First-principles data

hexagonal intermetallic PrMg2Cu9 (P63/mmc, no. 194) / r²SCAN / DOS at E_F 0.37 per eV per atom
Ca2YGa8 (Immm), (114) surface, ending in Ga over Ga, Ga and Ca / r²SCAN / isotropic part of the surface stress tensor (positive for tension) 1.3 N/m
Te in place of Ge at the interface of NiGe(001) on Ge(001), 1.03×10¹⁴ per cm² / HSE (remark: the Fermi level reaches a band edge; an idealized interface; the same calculation in r2SCAN failed its lab check) / Schottky barrier height for electrons, φ_Bn 0.70 eV / Φ_Bp 0.04 eV
GeAs2-type SiP2, P-site Ge, Wyckoff position 4h (0.11, 0.61, 0.5) / r2SCAN+rVV10 with HSE06 band edges (remark: further charges may be stable) / unpaired electron count at charge 0 1 / unpaired electron count at charge -1 0.00
CdI2-type ZrSe2, Zr-site Ta / r2SCAN+rVV10 with HSE06 band edges / transition level ε(0/+1) measured from the VBM 0.71 eV / transition level ε(0/+1) measured down from the CBM 0.25 eV
tetragonal K4MoO4 (potassium molybdenum oxide) (P-421c, no. 114) / r²SCAN / bulk modulus B 38 GPa
Y2Ni3 (Cmce) / r²SCAN / hyperbolic bandwidth 0.00 eV / interband ε_2 averaged over 800–2500 nm 42
Pd12In3Ge (P4/mmm) / r²SCAN / N_4d(E_F) of Pd in states/(eV·Pd atom) 0.69 / N_5s(E_F) of In in states/(eV·In atom) 0.19 / N_5p(E_F) of In in states/(eV·In atom) 0.17 / N_4s(E_F) of Ge in states/(eV·Ge atom) 0.060 / N_4p(E_F) of Ge in states/(eV·Ge atom) 0.19
L12 Cu3Al / GGA-PBEsol / calculated density 7.563 g cm⁻³ / average nearest-neighbour interatomic distance 2.566 angstrom / cell parameter a 3.629 angstrom / average of the 12 shortest interatomic distances from the Cu site 2.566 angstrom
C14 Laves phase TbRe2 / r²SCAN / average QTAIM charge of Tb 1.47 e / average QTAIM charge of Re -0.73 e
tetragonal intermetallic BaMg2Ag2 (I4/mmm, no. 139) / r²SCAN / unscreened Drude plasma frequency ħω_p 4.82 eV / minimum Drude plasma frequency over polarization directions 4.27 eV / lowest-energy plasmon 8.12 eV / plasmonic quality factor −ε_1/ε_2 at 633 nm 1.2 / solar absorptance of an opaque sample 24 % / luminous transmittance T_lum for a 10 nm thin film 37 %
monoclinic CsRuSe2 (cesium ruthenium selenide) (C2/c, no. 15) / HSE / theoretical min. direct gap 1.25 eV
monoclinic Cu2ZnSnSe2Te2 (C2, no. 5), [001] axis strained by +2.25%, remaining dimensions unchanged / SG4 / DOS within ~0.2 eV of E_F 0.089 states/eV per atom
trigonal TlAs2O6 (P-31m, no. 162), at T = 300 K / r²SCAN / median group velocity of heat-carrying phonons along the direction of lowest thermal conductivity 1.8 km s⁻¹ / median phonon scattering time for heat-carrying modes in the direction of poorest heat conduction 25 ps
trigonal Pd3P2S8 (P-3m1, no. 164), S-site Cl, 2d position, fractional coordinates 1/3, 2/3, 0.6 / r2SCAN+rVV10 with HSE06 band edges (remark: further charges may be stable) / ZPL energy for hole capture by the -1 charge state 1.82 eV / structural relaxation energy after a defect of charge -1 captures a hole 0.59 eV / mean phonon energy E_ph for capture of a hole by the -1 charge state 26 meV / lower limit on the Huang–Rhys factor for hole capture by a center of charge -1 23.3 / classical barrier ΔE_b for non-radiative hole capture in the -1 charge state 0.63 eV / PL band maximum ħω_max for radiative capture of a VBM hole in charge state -1 1.22 eV
orthorhombic intermetallic Ba2Ag3Hg2 (Cmcm, no. 63) / G₀W₀@r2SCAN / G0W0 electron lifetime at 2 eV 4.0 fs / G0W0 electron inelastic mean free path at 2 eV 1.7 nm / G0W0 electron inelastic mean free path at 5 eV 0.5 nm / G0W0 hole lifetime at 2 eV 4.2 fs / hole λ_inel (2 eV, G₀W₀) 1.9 nm